First-principles data

formula  space group  functional  result
chalcopyrite copper gallium telluride  -  RPBE  cell volume (16 atoms) 469.6 Å³
hexagonal Ag3 Mg2 Sr1  P6/mmm, #191  GGA-PBEsol  cell volume 132.7 Å³; number of atoms in the cell 6
PdAu8  I4/mmm  r²SCAN  volume of the conventional unit cell (18 atoms) 310.2 Å³
Li3VO4·8H2O  Pc  r2SCAN+rVV10  volume of the conventional unit cell 553.6 Å³; number of atoms in the cell 64
YIn2BiTe4  P2/m  GGA-PBEsol  conventional cell volume (Z = 1) 258.2 Å³; volume per atom 32.28 Å³
monoclinic Br1 Sb3 Se4  C2/m, #12  SevenNet-l3i5 (machine-learned potential)  unit-cell volume (32 atoms) 954.4 Å³
D1a MoNi4  -  HISS  unit cell volume 110.8 Å³; number of formula units Z 2; volume per atom 11.08 Å³
trigonal C8 Si7 Ta1  P3m1, #156  PET-OMat-S (machine-learned potential)  unit cell volume (16 atoms) 175.2 Å³; volume per atom 10.95 Å³
orthorhombic Ag7 Al1 Pd1  Imm2, #44  GGA-PBEsol  unit cell volume 290.9 Å³; number of atoms in the cell 18
K2PdP2  Cmcm  HSE  cell volume (Z = 4) 535.8 Å³; volume per atom 26.79 Å³
LiTcO3  R3c  r²SCAN  volume of the conventional unit cell (hexagonal axes, Z = 6) 294.9 Å³
zircon-type terbium orthophosphate  -  revTPSS  unit-cell volume 292.1 Å³; number of formula units Z 4; volume per atom 12.17 Å³
tetragonal Ba1 Ga2 Ge1 Zn1  I-4m2, #119  r²SCAN  cell volume V 222.0 Å³; number of atoms in the cell 10
tetragonal Mn1 Ni1  P4/mmm, #123  r2SCAN+rVV10  unit cell volume (Z = 1) 23.58 Å³
orthorhombic Cu1 Hf2 Na1 Se5  Cmcm, #63  r²SCAN  volume of the conventional unit cell (Z = 4) 852.8 Å³; volume per atom 23.69 Å³
rhombohedral Co3 Fe4  R-3m, #166  r²SCAN  conventional cell volume (hexagonal axes) 238.8 Å³; number of atoms in the cell 21; volume per atom 11.37 Å³